{"compound": "Ta2Mo3 (0001)", "space_group": "R-3m", "system": "4.6 Å film", "method": "EAM (force field)", "specific surface energy [J/m²]": 2.68}
{"compound": "dihafnium silicide (102)", "space_group": "Pnma", "method": "DFT-r2SCAN", "specific surface energy [J/m²]": 2.08}
{"compound": "PdPt2Ag12Au21 (10-1)", "space_group": "P-1", "method": "RPBE", "specific surface energy [J/m²]": 0.72}
{"compound": "NbW2B4 (110)", "space_group": "Immm", "method": "DFT-r2SCAN", "specific surface energy [J/m²]": 2.31}
{"compound": "Sc2GaC (0001)", "space_group": "P6_3/mmc", "method": "DFT-r2SCAN", "specific surface energy [J/m²]": 1.35}
{"compound": "ordered ZrIn0.5Al0.5 (100)", "space_group": "I-4m2", "system": "10.4 Å film", "method": "r2SCAN+D3(BJ)-ATM", "specific surface energy [J/m²]": 1.86}
{"compound": "YPtAl (010)", "space_group": "Pnma", "system": "6.6 Å film", "method": "MACE-MPA-0 (machine-learned potential)", "specific surface energy [J/m²]": 1.31}
{"compound": "Na2Sr6Ir (211)", "space_group": "Fm-3m", "method": "DFT-r2SCAN", "specific surface energy [J/m²]": 0.34}
{"compound": "Hf2NbAl (110)", "space_group": "Cmcm", "method": "DFT-r2SCAN", "specific surface energy [J/m²]": 1.97}
{"compound": "palladium diarsenide (111)", "space_group": "C2/c", "method": "DFT-r2SCAN", "remark": "may be polar", "specific surface energy [J/m²]": 1.03}
{"compound": "YAsS (100)", "space_group": "Pnma", "system": "S termination above Y", "method": "DFT-r2SCAN", "specific surface energy [J/m²]": 0.57}
{"compound": "CaCu2Si2 (102)", "space_group": "I4/mmm", "method": "DFT-r2SCAN", "specific surface energy [J/m²]": 1.26}